First-principles data

formula & symmetry & functional & remark & result \\
\hline
cubic Al2CuRh & Fm-3m, no. 225 & AM05 & - & conventional cell volume (Z = 4) 210.6 Å³ \\
RePdAgIn & F-43m & GGA-PBE & - & volume of the unit cell 277.0 Å³; number of formula units Z 4 \\
hexagonal CuS & P6_3mc, no. 186 & r2SCAN meta-GGA & - & unit cell volume (Z = 2) 68.92 Å³ \\
cubic CuFr2I6Mo & Fm-3m, no. 225 & PBE0 & not the ground state & cell volume (Z = 4) 1548 Å³ \\
rhombohedral In2SnTe4 & R-3m, no. 166 & rVV10 & - & unit cell volume (hexagonal axes) 691.8 Å³; number of atoms in the cell 21; volume per atom 32.94 Å³ \\
CsYHgSe3 & Cmcm & vdW-DF3-opt2 & - & conventional cell volume (24 atoms) 735.1 Å³; volume per atom 30.63 Å³ \\
hexagonal MoN2Zn & P6_3/mmc, no. 194 & PET-MAD-S 1.6 (machine-learned potential) & - & unit-cell volume 77.80 Å³; number of atoms in the cell 8 \\
tetragonal CuLi4Si & P4/mmm, no. 123 & HISS & - & cell volume (Z = 1) 117.0 Å³ \\